First-principles data

Within SevenNet-l3i5 (machine-learned potential), GaAgSeSO₈ (#8) is found to have a unit cell volume of 338.9 Å³ and a number of formula units Z of 2.
Within DFT (PBEsol), AuSrO₂ (#12) is found to have a volume of the unit cell (Z = 4) of 248.0 Å³.
Au₅Ca (#216) was studied in HISS+SOC, where its cell volume equals 470.6 Å³ and its number of formula units Z equals 4.
Within DFT (r2SCAN), Mo₇V₂ (#164) is found to have a unit cell volume of 135.6 Å³ and a number of atoms in the cell of 9.
Within vdW-DF-C09, Al₄AsSb₃ (#121) is found to have a unit-cell volume of 447.2 Å³ and a number of formula units Z of 2.
Within DFT (r2SCAN), AlNi₄Mn₂Mg (#141) is found to have a conventional cell volume of 397.8 Å³ and a number of atoms in the cell of 32.
Within DFT (r2SCAN), PdSe (#84) is found to have a unit cell volume of 320.8 Å³ and a number of atoms in the cell of 16.
NaMgSbCl6 (P312) was studied in hybrid DFT (HSE06), where its unit cell volume equals 238.3 Å³ and its number of atoms in the cell equals 9.
AlGa₂P₂As (#25) was studied in DFT (PBEsol), where its unit cell volume (12 atoms) equals 252.4 Å³ and its volume per atom equals 21.03 Å³.
Hg₂SeTe (#160) was studied in CHGNet 0.3.0 (machine-learned potential), where its conventional cell volume (hexagonal axes) equals 1618 Å³ and its number of formula units Z equals 12.
Within DFT (r2SCAN), V6WMo (P4/mmm) is found to have a unit-cell volume (8 atoms) of 111.1 Å³.
Within vdW-DF-cx, LiAuPd₂ (#225) is found to have a cell volume V (Z = 4) of 241.1 Å³ and a volume per atom of 15.07 Å³.
wurtzite CdS (P63mc) was studied in DFT-LDA, where its unit cell volume equals 96.26 Å³ and its number of atoms in the cell equals 4.
Ga₃InN₄ (#6) was studied in SCAN, where its cell volume V equals 98.96 Å³ and its number of atoms in the cell equals 8.
Within HSE06+D3, AsPO₄ (#62) is found to have a unit cell volume (Z = 4) of 298.6 Å³.
SiO2 (C2221) was studied in WC, where its unit cell volume equals 375.1 Å³, its number of formula units Z equals 8 and its volume per atom equals 15.63 Å³.
W3Mo2Te6S4 (P1) was studied in DFT (r2SCAN), where its unit cell volume equals 366.3 Å³ and its number of formula units Z equals 1.
Hf₃ZrC₄ (#47) was studied in DFT (PBEsol), where its cell volume V (8 atoms) equals 98.73 Å³.
chalcopyrite GaCuS₂ was studied in DFT (PBEsol), where its unit cell volume equals 292.6 Å³, its number of formula units Z equals 4 and its volume per atom equals 18.28 Å³.
B2 RuPu was studied in DFT (PBE), where its volume of the unit cell equals 38.76 Å³ and its number of atoms in the cell equals 2.
Within DFT (PBEsol), CsLiMgO2 (C2/m) is found to have a unit-cell volume (Z = 4) of 299.8 Å³.
TiTeS (#11) was studied in r²SCAN+rVV10, where its volume of the unit cell equals 146.0 Å³ and its number of formula units Z equals 2.
ilmenite-type TiCdO₃ was studied in hybrid DFT (HSE06), where its conventional cell volume (hexagonal axes, Z = 6) equals 353.4 Å³ and its volume per atom equals 11.78 Å³.
Within MACE-MPA-0+D3(BJ) (machine-learned potential), MgZn3S4 (P-43m) is found to have a unit cell volume of 161.2 Å³ and a number of atoms in the cell of 8.